Simulation summary

Within DFT (r2SCAN), a B interstitial (Bᵢ) in Nd-Ni-In compound NdNi₄In (#216) (remark: 4f moments left out) is found to have a binding energy of one added B atom of -0.43 eV, a volume that one added B atom takes up of 15.6 Å³ and a change of the cell's net moment with one B atom added of 0.00 μB.